{"compound": "AsCuSe", "space_group": "Pnma, #62", "method": "r2SCAN", "calculated E_gap [eV]": 0.00}
{"compound": "alpha-MnNaO2", "method": "r2SCAN", "G [GPa]": 69, "Young's modulus [GPa]": 169}